Calculated properties

Within r²SCAN, Sr₂CaUN₄ (space group P2/m, monoclinic) is found to have an energy above the ground-state hull of 24 meV per atom, a cohesive energy Ec of 5.12 eV atom⁻¹, a mass density of 6.50 g/cm^3 and a formation energy E_f calculated with spin–orbit coupling (SOC) of -1.361 eV atom⁻¹.